Within PBEsol, Zn5STe4 in Imm2 is found to have a conventional cell volume of 519.2 Å³ and a number of atoms in the cell of 20.